Simulation summary

Sb2Se2S [P-3m1]
functional: r2SCAN+rVV10
magnetic moment: 0.00 μB per formula unit

Cr5NiS8 [P2/m, no. 10]
functional: OFR2
magnetic moment: 15.22 μB per formula unit

Al3Co4Ge [P4/mmm, no. 123]
functional: PBEsol+SOC
remark: another spin order may be lower
magnetic moment: 1.28 μB per formula unit

Au3Pd4V [Fmmm, no. 69]
functional: r2SCAN
magnetic moment: 0.00 μB per formula unit

Re6OsPt [P-6m2]
functional: r2SCAN
magnetic moment: 0.00 μB per formula unit

CsCl-type CsAu [Pm-3m]
functional: PBE0
magnetic moment: 0.00 μB per formula unit

ottemannite S3Sn2 [Pnma, no. 62]
functional: r2SCAN+rVV10
magnetic moment: 0.00 μB per formula unit

Br2C2N2S [P21/m, no. 11]
functional: r2SCAN
magnetic moment: 0.00 μB per formula unit